First-principles data

Compound, Space group, Functional, Conventional cell volume (Z = 4) [Å³]
MgO, -, PBE, 76.97
LiIn2I3, Pnma, r²SCAN, 909.4